Na2BeB2O5 (space group C2/c, no. 15) by r2SCAN → electron Frohlich coupling 2.58, electron polaron binding 193 meV, electron polaron mass 0.95 m_e, mean longitudinal polar phonon 71 meV
β-stannous fluoride (space group P212121, no. 19) by r2SCAN → electron Frohlich coupling 4.16, electron polaron binding 167 meV, electron polaron mass 2.2 m_e, hole Frohlich coupling 5.74, mean longitudinal polar phonon 38 meV